Simulation summary

Task: estimate the r2SCAN+rVV10 result for monoclinic C14H11FN2O3 (Cc, monoclinic).
Answer: principal component of the electric field gradient at the fluorine site 27.4 ×10²¹ V/m² and fluorine electric field gradient (EFG) asymmetry parameter 0.20

Q: What does r2SCAN+rVV10 give for Sn3Te (P4/mmm)?
A: The principal component of the electric field gradient at the tellurium site is -3.10 ×10²¹ V/m² and the tellurium electric field gradient (EFG) asymmetry parameter is 0.00.